{"formula": "R-3c Al2O3(0001) on R-3m Sr3V2O8(0001)", "xc": "r2SCAN+rVV10", "work of separation (WoS) [J/m2]": 1.92, "minimum atom–atom distance between film and substrate [Å]": 1.79, "interfacial dipole shift [eV]": 2.23}